{"formula": "MgO32Si16(001)", "sg": "No. 10", "case": "terminated by 2 O, with Si2O, Si2O and 2 O beneath", "xc": "r²SCAN", "surface relaxation Δz of the outer O atoms (relative to the slab center, outward positive) [angstrom]": -0.98}
{"formula": "C12H24MgO2(111)", "sg": "No. 2", "case": "terminated by H (out of H6C3), with H, H2C (out of H8C5), H6C4 (out of H8C5), H, H5C3 (out of H6C3) and HO beneath", "xc": "r²SCAN+rVV10", "surface relaxation Δz of the outer H atoms (relative to the slab center, outward positive) [angstrom]": 0.08}
{"formula": "Cd2HgO3(110)", "sg": "No. 44", "case": "terminated by a half-occupied layer of Hg, with O beneath", "xc": "r²SCAN", "surface relaxation Δz of the outer Hg atoms (relative to the slab center, outward positive) [angstrom]": -1.13}
{"formula": "B4Ta3(001)", "sg": "No. 71", "case": "Ta-terminated, with B beneath", "xc": "r²SCAN", "surface relaxation Δz of the outer Ta atoms (relative to the slab center, outward positive) [angstrom]": -0.05}
{"formula": "Cu2OTi4(100)", "sg": "No. 227", "case": "terminated by a half-occupied layer of Ti2O2, with 2 Cu beneath", "xc": "r²SCAN", "surface relaxation Δz of the outer Ti atoms (relative to the slab center, outward positive) [angstrom]": -0.12, "surface relaxation Δz of the outer O atoms (relative to the slab center, outward positive) [angstrom]": -0.31}
{"formula": "BaRhGe3", "sg": "I4mm", "case": "(100) surface, ending in BaRhGe3 over BaRhGe3", "xc": "r²SCAN", "surface relaxation Δz of the outer Ba atoms (relative to the slab center, outward positive) [angstrom]": 0.12, "surface relaxation Δz of the outer Rh atoms (relative to the slab center, outward positive) [angstrom]": -0.17}
{"formula": "C49 HfSi2", "sg": "Cmcm", "case": "(010) surface, ending in Si over Hf", "xc": "r²SCAN", "surface relaxation Δz of the outer Si atoms (relative to the slab center, outward positive) [angstrom]": -0.21}
{"formula": "Ge2HfO6(110)", "sg": "No. 15", "case": "O-terminated, with O and Hf beneath", "xc": "r²SCAN", "surface relaxation Δz of the outer O atoms (relative to the slab center, outward positive) [angstrom]": 0.15}
{"formula": "CuPt2Zn(101)", "sg": "No. 139", "case": "terminated by a half-occupied layer of Zn, with Pt beneath", "xc": "r²SCAN", "surface relaxation Δz of the outer Zn atoms (relative to the slab center, outward positive) [angstrom]": -0.22}
{"formula": "MgO5Zr2(001)", "sg": "No. 63", "case": "terminated by a half-occupied layer of MgO, with O beneath", "xc": "r²SCAN", "surface relaxation Δz of the outer Mg atoms (relative to the slab center, outward positive) [angstrom]": -0.25, "surface relaxation Δz of the outer O atoms (relative to the slab center, outward positive) [angstrom]": -0.13}
{"formula": "lithium metaarsenate (LiAsO3)", "sg": "No. 15", "case": "(110) surface, terminated by O (out of AsO2), with AsO (out of AsO2) and O beneath", "xc": "r²SCAN", "surface relaxation Δz of the outer O atoms (relative to the slab center, outward positive) [angstrom]": -0.08}
{"formula": "Ag2BiF8Sr(12-2)", "sg": "No. 2", "case": "Ag2BiF8Sr-terminated, with Ag2BiF8Sr beneath", "xc": "r²SCAN", "surface relaxation Δz of the outer Sr atoms (relative to the slab center, outward positive) [angstrom]": -0.14, "surface relaxation Δz of the outer Bi atoms (relative to the slab center, outward positive) [angstrom]": -0.11}
{"formula": "ytterbium tantalate (YbTaO4)", "sg": "No. 13", "case": "(001) surface, terminated by a half-occupied layer of O, with O, YbTa, O and 2 O beneath", "xc": "r²SCAN", "surface relaxation Δz of the outer O atoms (relative to the slab center, outward positive) [angstrom]": -0.28}
{"formula": "Ag2S3Te(100)", "sg": "No. 36", "case": "S-terminated, with Ag beneath", "xc": "r²SCAN+rVV10", "surface relaxation Δz of the outer S atoms (relative to the slab center, outward positive) [angstrom]": -0.03}
{"formula": "cubic calcium fluoride(331)", "case": "F-terminated, with Ca beneath", "xc": "r²SCAN", "surface relaxation Δz of the outer F atoms (relative to the slab center, outward positive) [angstrom]": 0.00}
{"formula": "IrSc3Zn2(110)", "sg": "No. 65", "case": "terminated by a half-occupied layer of Sc, with Zn, Sc and Ir beneath", "xc": "r²SCAN", "surface relaxation Δz of the outer Sc atoms (relative to the slab center, outward positive) [angstrom]": -0.37}
{"formula": "Zr6C2O3N", "sg": "C2/m", "case": "(001) surface, ending in half a plane of O over 3 Zr", "xc": "r²SCAN", "surface relaxation Δz of the outer O atoms (relative to the slab center, outward positive) [angstrom]": -0.31}
{"formula": "Al7Ca3Cu2(0001)", "sg": "No. 166", "case": "terminated by a half-occupied layer of Al, with Ca beneath", "xc": "r²SCAN", "surface relaxation Δz of the outer Al atoms (relative to the slab center, outward positive) [angstrom]": -0.15}
{"formula": "Hf", "sg": "Im-3m", "case": "(100) surface, ending in Hf over Hf", "xc": "r²SCAN", "surface relaxation Δz of the outer Hf atoms (relative to the slab center, outward positive) [angstrom]": -0.10}
{"formula": "Co2RhSi2Y(011)", "sg": "No. 74", "case": "terminated by a half-occupied layer of Co, with Y beneath", "xc": "r²SCAN", "surface relaxation Δz of the outer Co atoms (relative to the slab center, outward positive) [angstrom]": -0.08}
{"formula": "Ga4Mo(100)", "sg": "No. 229", "case": "terminated by a half-occupied layer of Mo, with 4 Ga beneath", "xc": "r²SCAN", "surface relaxation Δz of the outer Mo atoms (relative to the slab center, outward positive) [angstrom]": -0.07}
{"formula": "Cu2EuSn2(100)", "sg": "No. 12", "case": "terminated by a half-occupied layer of Eu, with Sn beneath", "xc": "r²SCAN", "surface relaxation Δz of the outer Eu atoms (relative to the slab center, outward positive) [angstrom]": -0.46}
{"formula": "cesium hexachlorogermanate (Cs2GeCl6)", "sg": "No. 225", "case": "(111) surface, Cs-terminated, with 3 Cl beneath", "xc": "r²SCAN+rVV10", "surface relaxation Δz of the outer Cs atoms (relative to the slab center, outward positive) [angstrom]": -0.06}
{"formula": "NaCl-type holmium polonide(110)", "case": "HoPo-terminated, with HoPo beneath", "xc": "r²SCAN+rVV10", "surface relaxation Δz of the outer Ho atoms (relative to the slab center, outward positive) [angstrom]": -0.28, "surface relaxation Δz of the outer Po atoms (relative to the slab center, outward positive) [angstrom]": 0.22}
{"formula": "BiSbY2(10-11)", "sg": "No. 166", "case": "terminated by a half-occupied layer of Sb, with Y beneath", "xc": "r²SCAN+rVV10", "surface relaxation Δz of the outer Sb atoms (relative to the slab center, outward positive) [angstrom]": 0.02}
{"formula": "ferroelectric KDP (potassium dihydrogen phosphate)", "case": "(010) surface, H-terminated, with O and O beneath", "xc": "r²SCAN", "surface relaxation Δz of the outer H atoms (relative to the slab center, outward positive) [angstrom]": -0.62}
{"formula": "La2MgO8RuSr2(001)", "sg": "No. 2", "case": "terminated by a half-occupied layer of O, with 2 Sr beneath", "xc": "r²SCAN", "surface relaxation Δz of the outer O atoms (relative to the slab center, outward positive) [angstrom]": -0.05}
{"formula": "IrMgP(100)", "sg": "No. 14", "case": "MgP-terminated, with Ir beneath", "xc": "r²SCAN", "surface relaxation Δz of the outer Mg atoms (relative to the slab center, outward positive) [angstrom]": -0.12, "surface relaxation Δz of the outer P atoms (relative to the slab center, outward positive) [angstrom]": 0.07}
{"formula": "La5NO2S4(201)", "sg": "No. 12", "case": "S-terminated, with N beneath", "xc": "r²SCAN", "surface relaxation Δz of the outer S atoms (relative to the slab center, outward positive) [angstrom]": 0.01}
{"formula": "CoPd3(100)", "sg": "No. 123", "case": "terminated by a half-occupied layer of CoPd, with 2 Pd beneath", "xc": "r²SCAN", "surface relaxation Δz of the outer Co atoms (relative to the slab center, outward positive) [angstrom]": -0.33, "surface relaxation Δz of the outer Pd atoms (relative to the slab center, outward positive) [angstrom]": -0.13}
{"formula": "CaSrTe2(10-17)", "sg": "No. 166", "case": "terminated by a half-occupied layer of Sr, with Te beneath", "xc": "r²SCAN+rVV10", "surface relaxation Δz of the outer Sr atoms (relative to the slab center, outward positive) [angstrom]": -0.19}
{"formula": "spinel CdS4Y2(111)", "sg": "No. 227", "case": "terminated by a half-occupied layer of Y, with Cd beneath", "xc": "r²SCAN+rVV10", "surface relaxation Δz of the outer Y atoms (relative to the slab center, outward positive) [angstrom]": -0.31}